Simulation summary

trigonal Er2O2Se(0001) covered by cubic Cs2GeF6(111) was studied in r2SCAN+rVV10, where its W_sep equals 0.303 J/m^2, its shortest nearest-neighbour distance across the interface equals 2.82 Å and its interfacial dipole equals -1.08 eV.

hexagonal LaCu2(10-11) covered by tetragonal Sn(100), fit 2 was studied in r2SCAN+rVV10, where its W_sep equals 1.96 J/m^2, its shortest nearest-neighbour distance across the interface equals 2.56 Å and its CPD equals 0.982 eV.

Within r2SCAN+rVV10, rhombohedral YOF(0001) covered by trigonal La2O3(0001) is found to have a W_sep of 1.32 J/m^2, a shortest nearest-neighbour distance across the interface of 2.43 Å and an interfacial dipole of -1.06 eV.

Within r2SCAN+rVV10, hexagonal NbB2(0001) covered by D03 Fe3Al(111) is found to have a W_sep of 4.34 J/m^2, a shortest nearest-neighbour distance across the interface of 1.85 Å and a CPD of -2.62 eV.

Within r2SCAN+rVV10, scheelite-type ZrGeO4(001) covered by tetragonal AgYTe2(001) is found to have a W_sep of 0.596 J/m^2, a shortest nearest-neighbour distance across the interface of 2.37 Å and an interfacial dipole of 0.264 eV.

Within r2SCAN+rVV10, rhombohedral Sb2Te3(0001) covered by ferroelectric orthorhombic ZrO2(100) is found to have a W_sep of 0.35 J/m^2, a shortest nearest-neighbour distance across the interface of 3.08 Å and an interfacial dipole of 0.58 eV.

cubic SrTiO3(100) covered by perovskite CaSnO3(010) was studied in r2SCAN+rVV10, where its W_sep equals 2.99 J/m^2, its smallest atom-to-atom distance between the two slabs equals 1.93 Å and its interfacial dipole equals -1.87 eV.

hexagonal ZnO(10-10) covered by rhombohedral RhF3(01-12) was studied in r2SCAN+rVV10, where its W_sep equals 1.38 J/m^2, its shortest nearest-neighbour distance across the interface equals 1.92 Å and its interfacial dipole equals 2.11 eV.